[MACE-MPA-0 (machine-learned potential)] Ga5AlN5P (space group P3m1): unit cell volume = 152.3 Å³, number of atoms in the cell = 12, volume per atom = 12.69 Å³
[hybrid DFT (HSE06)] LaYAuZn (space group F-43m): unit cell volume = 403.8 Å³, number of formula units Z = 4
[r2SCAN+rVV10] ScZr8Bi (space group Cmmm): unit cell volume (Z = 2) = 463.4 Å³, volume per atom = 23.17 Å³
[vdW-DF3-opt2] cubic BaSnO3: unit cell volume = 71.00 Å³, number of atoms in the cell = 5